Computed values

When tribarium tungstate (space group C2/c) (temperature: 300) is calculated with Boltzmann equation in r2SCAN+U, the directionally averaged κ$_L$ at 300 K (BTE, r2SCAN+U) is 0.77 W/(m K), the smallest principal value of the lattice thermal conductivity tensor at 300 K from the Boltzmann transport equation with r²SCAN+U is 0.73 W/(m K), the ratio of maximum to minimum directional lattice thermal conductivity at 300 K from the Boltzmann transport equation with r2SCAN+U is 1.17, the mode-averaged phonon linewidth normalized by frequency at 300 K in r2SCAN with a Hubbard U correction is 6.4 % and the fraction of the lattice thermal conductivity from wave-like tunneling at 300 K in r2SCAN with a Hubbard U correction is 59 %.